DFT results

When an Al(111) (Fm-3m)/AlSb(111)A (F-43m) stack, coincidence cell 4 is calculated with r2SCAN+rVV10 (remark: this method failed a lab check: work of separation), the interfacial work of separation is 0.904 J m-2. When orthorhombic La4O4Se2S (space group Amm2) (at 300 K) is calculated with r2SCAN, the κ_lat is 4.0 W m-1 K-1, the monoisotopic lattice thermal conductivity is 4.0 W m-1 K-1, the lattice thermal conductivity of a polycrystal with 100 nm grains is 3.0 W m-1 K-1, the thermal diffusivity due to phonons is 2.2 mm²/s, the constant-volume heat capacity is 1.79 MJ/(m³ K) and the anharmonic phonon linewidth as a percentage of phonon frequency (weighted by heat capacity) is 2.1. When Fe3GaGe2 (space group P6/mmm) is calculated with r2SCAN, the mean interband ε″ (800–2500 nm) is 30. When CePa3O8 (space group R-3m) is calculated with r2SCAN, the magnetic moment per atom is 0.25 Bohr magnetons per atom. We ran HSE06 on double perovskite TaLa2NaO6 (-2.4% biaxial strain in the (010) plane, other dimensions held) and found that its computed energy gap is 5.69 eV. When Gd5Mo2O12 (space group P1) is calculated with r2SCAN+U, the Mo–O nearest-neighbor distance is 1.87 Å and the Gd–O nearest-neighbor distance is 2.26 Å. When tetragonal Rh3ScLa2Ge4 (space group P-4m2) is calculated with r2SCAN, the ε2^inter(0.5 eV) is 60, the ε2^inter(0.75 eV) is 45, the ε2^inter(1 eV) is 32, the ε2^inter(1.25 eV) is 18, the ε2^inter(1.5 eV) is 19 and the ε2^inter(2 eV) is 12. We ran r2SCAN+rVV10 on an AgLaOS(001) (P4/nmm)/YN(100) (Fm-3m) stack and found that its interfacial work of separation is 1.68 J m-2, its shortest nearest-neighbor distance across the interface is 2.18 Å and its interface dipole Δ is 1.05 eV. We ran r2SCAN+rVV10 on trigonal GeSiTe3 (space group P-31m) (remark: metallic, and in good metals electrons carry most of the heat) and found that its K/G is 2.37, its longitudinal sound velocity vL is 2.95 km s⁻¹, its shear wave velocity is 1.53 km s⁻¹, its Debye velocity is 1.71 km s⁻¹, its Debye characteristic temperature is 166 K and its minimum lattice contribution to the thermal conductivity is 0.35 W m-1 K-1. When a silicon substitutional on phosphorus (site 1 of 2) in triclinic CoBaP2O7 (space group P-1) (1 in 12) is calculated with HISS, the computed ε(lowest unoccupied) − ε(highest occupied) is 1.682 eV, the net μ_spin per cell is 19 μB and the maximum local spin moment is 3.194 μB. When tetragonal CSe2 (space group P4_2/mnm) (at 6 GPa) is calculated with LDA, the average volume per atom is 20.1 Å^3/atom. We ran r2SCAN+SOC on BaNiPF (space group P4/nmm) (+0.8% biaxial strain in the (001) plane) and found that its density of states within about 0.2 eV of the Fermi energy is 0.372 states/eV per atom, its ΔE vs. the undeformed cell is 0.660 meV per atom and its direction-averaged in-plane stress σip (positive for tension) is 0.762 GPa. When Pb2ZrTiO6 (space group Cm) is calculated with r2SCAN (remark: signs depend on the cell's orientation), the linear electro-optic coefficient r53 is 25.2 pm/V, the linear electro-optic coefficient r33 is -11.9 pm/V, the linear electro-optic coefficient r11 is 9.92 pm/V, the linear electro-optic coefficient r23 is -7.75 pm/V, the linear electro-optic coefficient r13 is 5.16 pm/V and the linear electro-optic coefficient r31 is 4.70 pm/V. When orthorhombic Mg5Ca7Sr (space group Imm2) is calculated with r2SCAN, the Sr 4d contribution to N(EF) in states per eV per Sr atom is 0.96 and the Ca 3d contribution to N(EF) in states per eV per Ca atom is 0.77. When cubic Pd3TlO4 (space group Fm-3m) (at 300 K) is calculated with r2SCAN, the κ_lat is 9.3 W m-1 K-1, the monoisotopic lattice thermal conductivity is 10 W m-1 K-1, the lattice thermal conductivity of a polycrystal with 100 nm grains is 7.0 W m-1 K-1, the thermal diffusivity due to phonons is 4.0 mm²/s and the constant-volume heat capacity is 2.31 MJ/(m³ K). When melt-quenched amorphous Ni72Pt28 is calculated with r2SCAN (remark: a learned potential made the glass), the density is 13.1 g/cm³. We ran r2SCAN on Y8PSe4S3 (space group R-3m) and found that its visible light transmission (VLT) through a 10 nm film is 67 %, its hyperbolic spectral bandwidth Δ(ħω) is 0.43 eV and its mean interband ε″ (800–2500 nm) is 20. We ran r2SCAN+rVV10 on rhombohedral Y8GeAs3Te3 (space group R-3m) and found that its Te 5p contribution to N(EF) in states per eV per Te atom is 0.074. When I4/mmm Cs2HgO2(001) on R3m RbIO3(11-20) is calculated with r2SCAN+rVV10 with HSE06 band edges, the VBO (film − the substrate) is 2.84 eV and the CBO (film − the substrate) is 2.66 eV. We ran r2SCAN+rVV10 on Ti3InBi (space group P4/nmm) and found that its formation energy per atom is -0.21 eV per atom. When PdInTe4 (space group C2/m) is calculated with r2SCAN+rVV10, the computed monolayer band gap is 0.00 eV. When hydrogen diffusing interstitially in ZrHfO4 (ordered ferroelectric, singly positive) is calculated with RPA+ on HSE06's orbitals (remark: this method missed its lab check), the activation energy for migration in the (0 1 0) plane is 0.88 eV. When tetragonal La2Te(101) surface (space group I4/mmm) (terminated by a half layer of La, with La and La beneath) is calculated with r2SCAN+rVV10, the WF is 2.85 eV. We ran r2SCAN on tetragonal CuNaO (space group I4/mmm) (at 300 K) and found that its κ_lat is 5.2 W m-1 K-1, its monoisotopic lattice thermal conductivity is 5.3 W m-1 K-1, its lattice thermal conductivity of a polycrystal with 100 nm grains is 3.7 W m-1 K-1, its thermal diffusivity due to phonons is 2.2 mm²/s, its constant-volume heat capacity is 2.35 MJ/(m³ K) and its anharmonic phonon linewidth as a percentage of phonon frequency (weighted by heat capacity) is 1.7.